tetragonal CaNiBN (space group P4/nmm) by PET-OMAD-S (machine-learned potential) -> lowest optical phonon at the zone centre (negative if imaginary) 143.1 cm⁻¹, mean linear thermal expansion coefficient at 300 K 11.21 10⁻⁶/K, mean Grüneisen parameter at 300 K 1.653, heat capacity at constant pressure at 300 K 78.20 J/(mol K), entropy at 298.15 K 74.28 J/(mol K)
monoclinic SnSi3O8 (space group C2/m) by PET-OMAD-S (machine-learned potential) -> lowest optical phonon at the zone centre (negative if imaginary) 173.2 cm⁻¹, mean linear thermal expansion coefficient at 300 K 4.636 10⁻⁶/K, mean Grüneisen parameter at 300 K 1.198, heat capacity at constant pressure at 300 K 188.6 J/(mol K), entropy at 298.15 K 133.3 J/(mol K)
rhombohedral CdAlBiTe (space group R3m) by DFT-PBEsol -> lowest optical phonon at the zone centre (negative if imaginary) 31.04 cm⁻¹, mean linear thermal expansion coefficient at 300 K 5.500 10⁻⁶/K, mean Grüneisen parameter at 300 K 0.578, heat capacity at constant pressure at 300 K 95.44 J/(mol K), entropy at 298.15 K 172.16 J/(mol K)
hexagonal molybdenum phosphide (MoP) (space group P63/mmc) by DFT-r2SCAN -> lowest optical phonon at the zone centre (negative if imaginary) 169.7 cm⁻¹, mean linear thermal expansion coefficient at 300 K 7.247 10⁻⁶/K, thermal expansion coefficient across the c axis at 300 K 8.349 10⁻⁶/K, thermal expansion coefficient along the c axis at 300 K 5.042 10⁻⁶/K, mean Grüneisen parameter at 300 K 1.920, heat capacity at constant pressure at 300 K 44.26 J/(mol K)
Ga2Al2As3P (space group Cmm2) by DFT-PBEsol -> lowest optical phonon at the zone centre (negative if imaginary) 74.56 cm⁻¹, mean linear thermal expansion coefficient at 300 K 4.252 10⁻⁶/K, mean Grüneisen parameter at 300 K 0.568, heat capacity at constant pressure at 300 K 178.96 J/(mol K), entropy at 298.15 K 231.52 J/(mol K)
chalcopyrite BeGeAs2 by DFT-r2SCAN -> lowest optical phonon at the zone centre (negative if imaginary) 106.2 cm⁻¹, mean linear thermal expansion coefficient at 300 K 5.854 10⁻⁶/K, mean Grüneisen parameter at 300 K 0.761, heat capacity at constant pressure at 300 K 85.48 J/(mol K), entropy at 298.15 K 103.52 J/(mol K)
cubic Y2CuGa (space group Fm-3m) by DFT-PBEsol -> lowest optical phonon at the zone centre (negative if imaginary) 76.21 cm⁻¹, mean linear thermal expansion coefficient at 300 K 12.38 10⁻⁶/K, mean Grüneisen parameter at 300 K 1.440, heat capacity at constant pressure at 300 K 100.68 J/(mol K), entropy at 298.15 K 174.12 J/(mol K)
orthorhombic zirconium monogermanide (ZrGe) (space group Cmcm) by PET-OMAD-S (machine-learned potential) -> lowest optical phonon at the zone centre (negative if imaginary) 103.6 cm⁻¹, mean linear thermal expansion coefficient at 300 K 10.42 10⁻⁶/K, mean Grüneisen parameter at 300 K 1.804, heat capacity at constant pressure at 300 K 47.68 J/(mol K), entropy at 298.15 K 63.38 J/(mol K)
tetragonal NbNi2Si2 (space group I4/mmm) by DFT-PBEsol -> lowest optical phonon at the zone centre (negative if imaginary) 161.6 cm⁻¹, mean linear thermal expansion coefficient at 300 K 7.955 10⁻⁶/K, mean Grüneisen parameter at 300 K 1.740, heat capacity at constant pressure at 300 K 110.25 J/(mol K), entropy at 298.15 K 122.35 J/(mol K)
cubic barium zinc tungstate (Ba2ZnWO6) (space group Fm-3m) by DFT-PBEsol -> lowest optical phonon at the zone centre (negative if imaginary) 102.1 cm⁻¹, mean linear thermal expansion coefficient at 300 K 10.78 10⁻⁶/K, mean Grüneisen parameter at 300 K 1.803, heat capacity at constant pressure at 300 K 208.4 J/(mol K), entropy at 298.15 K 247.5 J/(mol K)
orthorhombic AlInN2 (space group Pmc21) by DFT-PBEsol -> lowest optical phonon at the zone centre (negative if imaginary) 92.77 cm⁻¹, mean linear thermal expansion coefficient at 300 K 3.614 10⁻⁶/K, mean Grüneisen parameter at 300 K 0.788, heat capacity at constant pressure at 300 K 70.36 J/(mol K), entropy at 298.15 K 65.84 J/(mol K)
InAl5N6 (space group P31m) by DFT-PBEsol -> lowest optical phonon at the zone centre (negative if imaginary) 168.5 cm⁻¹, mean linear thermal expansion coefficient at 300 K 3.320 10⁻⁶/K, mean Grüneisen parameter at 300 K 0.792, heat capacity at constant pressure at 300 K 193.3 J/(mol K), entropy at 298.15 K 145.9 J/(mol K)
orthorhombic Ga2AlPN2 (space group Imm2) by DFT-PBEsol -> lowest optical phonon at the zone centre (negative if imaginary) 128.8 cm⁻¹, mean linear thermal expansion coefficient at 300 K 4.141 10⁻⁶/K, mean Grüneisen parameter at 300 K 0.748, heat capacity at constant pressure at 300 K 115.44 J/(mol K), entropy at 298.15 K 114.72 J/(mol K)
orthorhombic Si2CGe (space group Fmm2) by DFT-PBEsol -> lowest optical phonon at the zone centre (negative if imaginary) 150.8 cm⁻¹, mean linear thermal expansion coefficient at 300 K 3.033 10⁻⁶/K, mean Grüneisen parameter at 300 K 0.532, heat capacity at constant pressure at 300 K 75.60 J/(mol K), entropy at 298.15 K 76.24 J/(mol K)
cubic MgTiRhAl (space group F-43m) by PET-OMAD-S (machine-learned potential) -> lowest optical phonon at the zone centre (negative if imaginary) 168.8 cm⁻¹, mean linear thermal expansion coefficient at 300 K 10.71 10⁻⁶/K, mean Grüneisen parameter at 300 K 1.717, heat capacity at constant pressure at 300 K 90.56 J/(mol K), entropy at 298.15 K 106.16 J/(mol K)
tetragonal beryllium selenide (BeSe) (space group P42/mnm) by DFT-r2SCAN -> lowest optical phonon at the zone centre (negative if imaginary) 41.59 cm⁻¹, heat capacity at constant pressure at 300 K 40.28 J/(mol K), entropy at 298.15 K 44.78 J/(mol K)
tetragonal Au2Cu (space group I4/mmm) by DFT-r2SCAN -> lowest optical phonon at the zone centre (negative if imaginary) 70.77 cm⁻¹, mean linear thermal expansion coefficient at 300 K 16.47 10⁻⁶/K, mean Grüneisen parameter at 300 K 2.918, heat capacity at constant pressure at 300 K 76.65 J/(mol K), entropy at 298.15 K 133.68 J/(mol K)
orthorhombic InGaAl3As5 (space group Imm2) by DFT-r2SCAN -> lowest optical phonon at the zone centre (negative if imaginary) 48.28 cm⁻¹, mean linear thermal expansion coefficient at 300 K 4.455 10⁻⁶/K, mean Grüneisen parameter at 300 K 0.610, heat capacity at constant pressure at 300 K 226.3 J/(mol K), entropy at 298.15 K 307.0 J/(mol K)
cubic CaPdBi (space group F-43m) by PET-OMAD-S (machine-learned potential) -> lowest optical phonon at the zone centre (negative if imaginary) 112.3 cm⁻¹, mean linear thermal expansion coefficient at 300 K 15.44 10⁻⁶/K, mean Grüneisen parameter at 300 K 1.690, heat capacity at constant pressure at 300 K 74.31 J/(mol K), entropy at 298.15 K 127.50 J/(mol K)
cubic Na2AgSn (space group F-43m) by PET-OMAD-S (machine-learned potential) -> lowest optical phonon at the zone centre (negative if imaginary) 82.42 cm⁻¹, mean linear thermal expansion coefficient at 300 K 35.83 10⁻⁶/K, mean Grüneisen parameter at 300 K 2.097, heat capacity at constant pressure at 300 K 103.04 J/(mol K), entropy at 298.15 K 171.12 J/(mol K)
CaMgSi (space group Pnma) by PET-OMAD-S (machine-learned potential) -> lowest optical phonon at the zone centre (negative if imaginary) 123.5 cm⁻¹, mean linear thermal expansion coefficient at 300 K 15.21 10⁻⁶/K, mean Grüneisen parameter at 300 K 1.326, heat capacity at constant pressure at 300 K 70.20 J/(mol K), entropy at 298.15 K 84.39 J/(mol K)
cubic Ba2Sb (space group Fm-3m) by DFT-PBEsol -> lowest optical phonon at the zone centre (negative if imaginary) 77.94 cm⁻¹, mean linear thermal expansion coefficient at 300 K 12.26 10⁻⁶/K, mean Grüneisen parameter at 300 K 1.047, heat capacity at constant pressure at 300 K 76.71 J/(mol K), entropy at 298.15 K 162.03 J/(mol K)
rhombohedral rhodium metal (Rh) (space group R-3m) by DFT-PBEsol -> lowest optical phonon at the zone centre (negative if imaginary) 123.1 cm⁻¹, mean linear thermal expansion coefficient at 300 K 7.742 10⁻⁶/K, thermal expansion coefficient across the c axis at 300 K 7.601 10⁻⁶/K, thermal expansion coefficient along the c axis at 300 K 8.024 10⁻⁶/K, mean Grüneisen parameter at 300 K 2.284, heat capacity at constant pressure at 300 K 24.87 J/(mol K); vs measured: Rh (Fm-3m): linear thermal expansion coefficient 8.3 10⁻⁶/K (mean coefficient), linear thermal expansion coefficient 8 10⁻⁶/K (at STP), Grüneisen parameter 2.32 (298 K, thermal expansion), heat capacity 24.98 J/(mol K) (298 K); Rh (fcc, Fm-3m): linear thermal expansion coefficient 8.2 10⁻⁶/K
tetragonal Ta2W (space group I4/mmm) by DFT-PBEsol -> lowest optical phonon at the zone centre (negative if imaginary) 149.5 cm⁻¹, mean linear thermal expansion coefficient at 300 K 5.644 10⁻⁶/K, mean Grüneisen parameter at 300 K 1.685, heat capacity at constant pressure at 300 K 74.46 J/(mol K), entropy at 298.15 K 109.89 J/(mol K)
cubic NbW (space group Fd-3m) by PET-OMAD-S (machine-learned potential) -> lowest optical phonon at the zone centre (negative if imaginary) 157.1 cm⁻¹, mean linear thermal expansion coefficient at 300 K 5.664 10⁻⁶/K, mean Grüneisen parameter at 300 K 1.553, heat capacity at constant pressure at 300 K 47.68 J/(mol K), entropy at 298.15 K 66.54 J/(mol K)
trigonal CaMg2P2 (space group P-3m1) by DFT-r2SCAN -> lowest optical phonon at the zone centre (negative if imaginary) 169.2 cm⁻¹, mean linear thermal expansion coefficient at 300 K 11.84 10⁻⁶/K, thermal expansion coefficient across the c axis at 300 K 10.05 10⁻⁶/K, thermal expansion coefficient along the c axis at 300 K 15.41 10⁻⁶/K, mean Grüneisen parameter at 300 K 1.275, heat capacity at constant pressure at 300 K 112.70 J/(mol K)
cubic SrBaAgBi (space group F-43m) by DFT-PBEsol -> lowest optical phonon at the zone centre (negative if imaginary) 52.61 cm⁻¹, mean linear thermal expansion coefficient at 300 K 18.24 10⁻⁶/K, mean Grüneisen parameter at 300 K 1.479, heat capacity at constant pressure at 300 K 101.08 J/(mol K), entropy at 298.15 K 215.08 J/(mol K)
Mg2SSe (space group R-3m) by PET-OMAD-S (machine-learned potential) -> lowest optical phonon at the zone centre (negative if imaginary) 132.9 cm⁻¹, mean linear thermal expansion coefficient at 300 K 16.78 10⁻⁶/K, thermal expansion coefficient across the c axis at 300 K 17.48 10⁻⁶/K, thermal expansion coefficient along the c axis at 300 K 15.39 10⁻⁶/K, mean Grüneisen parameter at 300 K 1.762, heat capacity at constant pressure at 300 K 95.00 J/(mol K)
cubic Mg2NiCu (space group Fm-3m) by DFT-r2SCAN -> lowest optical phonon at the zone centre (negative if imaginary) 122.0 cm⁻¹, mean linear thermal expansion coefficient at 300 K 17.54 10⁻⁶/K, mean Grüneisen parameter at 300 K 1.724, heat capacity at constant pressure at 300 K 95.48 J/(mol K), entropy at 298.15 K 124.44 J/(mol K)
hexagonal cobalt(II) telluride (CoTe) (space group P63/mmc) by DFT-PBEsol -> lowest optical phonon at the zone centre (negative if imaginary) 107.3 cm⁻¹, mean linear thermal expansion coefficient at 300 K 13.06 10⁻⁶/K, thermal expansion coefficient across the c axis at 300 K 15.10 10⁻⁶/K, thermal expansion coefficient along the c axis at 300 K 8.972 10⁻⁶/K, mean Grüneisen parameter at 300 K 2.189, heat capacity at constant pressure at 300 K 50.04 J/(mol K)
orthorhombic GaAl2N3 (space group C222) by DFT-r2SCAN -> lowest optical phonon at the zone centre (negative if imaginary) 194.5 cm⁻¹, mean linear thermal expansion coefficient at 300 K 3.136 10⁻⁶/K, mean Grüneisen parameter at 300 K 0.801, heat capacity at constant pressure at 300 K 94.56 J/(mol K), entropy at 298.15 K 70.08 J/(mol K)
HfSnO4 (space group Pmn21) by DFT-PBEsol -> lowest optical phonon at the zone centre (negative if imaginary) 87.71 cm⁻¹, mean linear thermal expansion coefficient at 300 K 8.577 10⁻⁶/K, mean Grüneisen parameter at 300 K 1.645, heat capacity at constant pressure at 300 K 114.72 J/(mol K), entropy at 298.15 K 111.54 J/(mol K)